Calculated properties

GeO8Y4 in Pnma by r²SCAN → elastic constant C11 147 GPa, elastic constant C12 94.1 GPa, elastic constant C13 101 GPa, elastic constant C22 233 GPa, elastic constant C23 91.6 GPa, elastic constant C33 283 GPa
cesium bismuth bromide (Cs3Bi2Br9) in P-3m1 by r2SCAN+rVV10 → energy above hull (E_hull) 0.0 meV/atom, cohesion energy 2.91 eV per atom, theoretical density 4.82 g/cm^3, formation enthalpy with spin-orbit coupling -1.372 eV per atom; vs measured: density 4.65 g/cm³
O8P2SrZr in P-3m1 by r²SCAN → Bader volume averaged over Sr sites 17.5 Å^3, Bader volume averaged over Zr sites 10.0 Å^3, Bader volume averaged over P sites 2.7 Å^3, Bader volume averaged over O sites 16.5 Å^3
AlYZn in P6_3/mmc, -3.6% (0001) biaxial strain by SG4 → average volume per atom 19.4 Å³ per atom
Ir2MoZr3 in Cmmm by LDA → calculated band gap 0.00 eV
KO6Te2Y in Pnma by GGA-PBEsol → calculated minimum direct band gap 2.87 eV
SrZr4N6 in Cmcm by r2SCAN + SOC → r2SCAN+SOC band gap 0.92 eV
Sr3Hf2O7 in Cmc21 by DD-r2SCANH with spin-orbit coupling → difference between the lowest direct and fundamental band gaps (E_dir − E_g) in DD-r2SCANH 0.00 eV
α-germanium, As-As pair (As_Ge–As_Ge) by HSE → net magnetic moment of the defect with charge +2 0 μB, net magnetic moment of the defect with charge +1 1 μB, net magnetic moment of the defect with charge 0 0 μB
CrMnO8Sb2 in Cmmm by PET-OMat-S (machine-learned potential) (remark: without LO-TO splitting) → highest-frequency Γ mode without LO–TO splitting 715 cm^-1
Mo4Pt4Ru4TaW3 in Immm by r²SCAN → average volume per atom 15.0 Å³ per atom
SnO in Pmn21 by r2SCAN+rVV10 and r2SCAN → Fröhlich coupling constant α for electrons 0.715, conduction-band polaron binding energy 41 meV, electron effective mass including polaronic renormalisation 0.40 mₑ, hole–LO-phonon Fröhlich coupling α_h 1.15, polaron binding energy for holes 67 meV, hole polaron effective mass 1.1 mₑ
I6O18Rb2Sn in R-3 by r²SCAN → electric field gradient V_zz at Rb 3.00 ×10²¹ V/m², rubidium electric field gradient (EFG) asymmetry parameter 0.00, Rb quadrupolar coupling magnitude 9.70 MHz, highest zero-field quadrupole resonance frequency of the Rb nuclei 4.85 MHz, electric field gradient V_zz at Sn -1.22 ×10²¹ V/m², tin electric field gradient (EFG) asymmetry parameter 0.00
ZrPN3 in C2/c, electrons by HSE06 + SOC → Seebeck coefficient α for a doping density of 1e+18/cm³ at 300 K -581 μV K⁻¹, Seebeck coefficient α for a doping density of 1e+19/cm³ at 300 K -385 μV K⁻¹, Seebeck coefficient α for a doping density of 1e+20/cm³ at 300 K -202 μV K⁻¹, Seebeck coefficient α for a doping density of 1e+21/cm³ at 300 K -49 μV K⁻¹
FeV2(PO4)3 in P-1 by r2SCAN+U → elastic constant C45 -6.9 GPa, elastic constant C46 -2.7 GPa, elastic constant C56 1.6 GPa
BeCdO2 in Pna2_1 by r²SCAN → hole effective mass along c 0.95 mₑ, hole effective mass along [010] 3.0 mₑ, hole effective mass along a 6.1 mₑ